DFT results

crystal & symmetry & case & theory & result \\
\hline
Mg1 O1 & - & pair made of a hydrogen interstitial and a boron-for-magnesium substitution & r2SCAN & (0/2+) CTL above the VBM 2.46 eV \\
BaSnV2O8 & P-3 & - & r2SCAN & principal EFG component V$_{zz}$ at the V site 0.48 ×10²¹ V/m²; EFG asymmetry parameter η at the V site 0.00; absolute value of the nuclear quadrupole coupling constant of vanadium 0.602 MHz; highest-frequency V NQR line 0.129 MHz \\
Al3 Co2 Fe1 & No. 123 & - & LDA & net magnetization 0.00 μB/atom \\
Ba3 Se7 Th1 & No. 44 & - & r2SCAN0 & mean atomic volume 32.0 A^3/atom \\